Computed values

compound; space group; system; theory; remark; defect formation enthalpy with the Fermi energy at midgap [eV]
InGa2As3; Cc; In vacancy, in the growth that favours it most; r2SCAN+rVV10 with HSE06 band edges; -; 2.52
BeSnP2; I-42d; P vacancy, in the growth that favours it most; r2SCAN with HSE06 band edges; -; 1.61
carlfriesite (CaTe3O8); -; vacant O site (Va_O), Wyckoff position 8f (0.1, 0.24, 0.12), at the chemical potential limit most favorable to the defect; r2SCAN with HSE06 band edges; "further charges may be stable; From another starting structure this defect rearranged the whole cell, so a lower form exists, its energies are upper limits, and its levels may be wrong"; 0.76
scheelite-type SrMoO4; I41/a; Sr vacancy, in the growth that favours it most; r2SCAN with HSE06 band edges; further charges may be stable; 1.77
monoclinic InSbO4 (indium antimonate); P2_1/c; vacant In site (Va_In), optimal growth conditions for forming the defect; r2SCAN with HSE06 band edges; -; 6.64
rhombohedral Cu4Zr7S16; R3m; vacant Zr site (Va_Zr), Wyckoff 3a (0, 0, 0.81), at the chemical potential limit that most favors the defect; r2SCAN with HSE06 band edges; further charges may be stable; 2.80
diamond cubic silicon; -; interstitial Cu (Cu_i), optimal growth conditions for forming the defect; r2SCAN with HSE06 band edges; -; 1.53
cubic InGa7As8; F-43m; Mg atom occupying a Ga lattice site (Mg_Ga), Wyckoff site 4b, x = 0.5, y = 0.5, z = 0.5, growth conditions minimizing the defect formation energy; r2SCAN with HSE06 band edges; -; 0.33
alpha-tin monosulfide; -; Sb atom occupying a Sn lattice site (Sb_Sn), optimal growth conditions for forming the defect; r2SCAN+rVV10 with HSE06 band edges; further charges may be stable; 0.36
BaSr2O3; P-3m1; Ni on Sr's site, in the growth that favours it most; r2SCAN with HSE06 band edges; -; 1.85
Cu3PSe4; I-42m; O on Se's site, in the growth that favours it most; r2SCAN with HSE06 band edges; -; 1.07
orthorhombic MoO3 (molybdenum trioxide); Pna2_1; vacant O site (Va_O), Wyckoff 4a (0.2, 0.29, 0.46), at the chemical potential limit that most favors the defect; r2SCAN with HSE06 band edges; further charges may be stable; -0.84